First-principles data

When Li5Cr4MnO10 [R-3m] is calculated with PBE+U, the volume of the conventional unit cell (hexagonal axes, 60 atoms) is 558.6 Å³.
We ran r²SCAN+D3(BJ) on Cd2TiSiO6 [Fm-3m] and found that its volume of the conventional unit cell (40 atoms) is 402.1 Å³ and its volume per atom is 10.05 Å³.
When Na3TlF6 [P31c] is calculated with r²SCAN+rVV10, the volume of the conventional unit cell is 282.4 Å³ and the number of atoms in the cell is 20.
When Li2Mo3Ir15 [C2/m] is calculated with r2SCAN meta-GGA, the volume of the conventional unit cell is 1687 Å³ and the number of atoms in the cell is 120.